| Crystal | Space group | Functional | Shortest La–O distance [angstrom] |
|---|---|---|---|
| La2O | P4/mmm | r2SCAN meta-GGA | 2.56 |